{"formula": "Cu2ZnGeTe2S2", "sg": "C2", "xc": "r2SCAN", "ratio of bulk to shear moduli (K/G)": 2.14, "longitudinal speed of sound [km/s]": 4.46, "vt [km/s]": 2.39, "average acoustic velocity [km/s]": 2.67, "ΘD [K]": 282, "κ_min [W/(m·K)]": 0.65}
{"formula": "K2MnP2S6", "sg": "#14", "xc": "r²SCAN+rVV10", "ratio of bulk to shear moduli (K/G)": 1.90, "longitudinal speed of sound [km/s]": 3.94, "vt [km/s]": 2.19, "average acoustic velocity [km/s]": 2.44, "ΘD [K]": 252, "κ_min [W/(m·K)]": 0.56}
{"formula": "Ca2Rh2Sn", "sg": "#71", "xc": "r2SCAN", "remark": "metallic, and in good metals electrons carry most of the heat", "ratio of bulk to shear moduli (K/G)": 2.51, "longitudinal speed of sound [km/s]": 4.48, "vt [km/s]": 2.28, "average acoustic velocity [km/s]": 2.56, "ΘD [K]": 272, "κ_min [W/(m·K)]": 0.64}
{"formula": "BaSrMgTeO6", "sg": "#216", "xc": "r2SCAN", "ratio of bulk to shear moduli (K/G)": 1.52, "longitudinal speed of sound [km/s]": 6.37, "vt [km/s]": 3.77, "average acoustic velocity [km/s]": 4.18, "ΘD [K]": 529, "κ_min [W/(m·K)]": 1.4}
{"formula": "Tl2Ba2O5", "sg": "Pnma", "xc": "r2SCAN", "ratio of bulk to shear moduli (K/G)": 2.68, "longitudinal speed of sound [km/s]": 3.93, "vt [km/s]": 1.96, "average acoustic velocity [km/s]": 2.20, "ΘD [K]": 248, "κ_min [W/(m·K)]": 0.63}
{"formula": "Ca2RhC2", "sg": "P-3m1", "xc": "r2SCAN", "remark": "metallic, and in good metals electrons carry most of the heat", "ratio of bulk to shear moduli (K/G)": 2.62, "longitudinal speed of sound [km/s]": 5.58, "vt [km/s]": 2.81, "average acoustic velocity [km/s]": 3.15, "ΘD [K]": 356, "κ_min [W/(m·K)]": 0.90}
{"formula": "SrAlSiH", "sg": "#156", "xc": "r2SCAN", "ratio of bulk to shear moduli (K/G)": 1.26, "longitudinal speed of sound [km/s]": 6.08, "vt [km/s]": 3.78, "average acoustic velocity [km/s]": 4.16, "ΘD [K]": 463, "κ_min [W/(m·K)]": 1.1}
{"formula": "CaAl4O7", "sg": "#15", "xc": "r2SCAN", "ratio of bulk to shear moduli (K/G)": 2.52, "longitudinal speed of sound [km/s]": 8.06, "vt [km/s]": 4.10, "average acoustic velocity [km/s]": 4.60, "ΘD [K]": 591, "κ_min [W/(m·K)]": 1.7}
{"formula": "Sr3RhIn3Ge2", "sg": "#189", "xc": "r2SCAN", "remark": "metallic, and in good metals electrons carry most of the heat", "ratio of bulk to shear moduli (K/G)": 1.79, "longitudinal speed of sound [km/s]": 3.93, "vt [km/s]": 2.22, "average acoustic velocity [km/s]": 2.47, "ΘD [K]": 251, "κ_min [W/(m·K)]": 0.54}
{"formula": "Pd2Se3S", "sg": "#12", "xc": "r²SCAN+rVV10", "remark": "metallic, and in good metals electrons carry most of the heat", "ratio of bulk to shear moduli (K/G)": 2.14, "longitudinal speed of sound [km/s]": 3.75, "vt [km/s]": 2.02, "average acoustic velocity [km/s]": 2.25, "ΘD [K]": 250, "κ_min [W/(m·K)]": 0.60}
{"formula": "HfTaFe2", "sg": "#225", "xc": "r2SCAN", "remark": "metallic, and in good metals electrons carry most of the heat", "ratio of bulk to shear moduli (K/G)": 2.48, "longitudinal speed of sound [km/s]": 4.65, "vt [km/s]": 2.38, "average acoustic velocity [km/s]": 2.67, "ΘD [K]": 323, "κ_min [W/(m·K)]": 0.87}
{"formula": "SrZnOS", "sg": "#36", "xc": "r2SCAN", "ratio of bulk to shear moduli (K/G)": 2.00, "longitudinal speed of sound [km/s]": 5.07, "vt [km/s]": 2.78, "average acoustic velocity [km/s]": 3.09, "ΘD [K]": 342, "κ_min [W/(m·K)]": 0.82}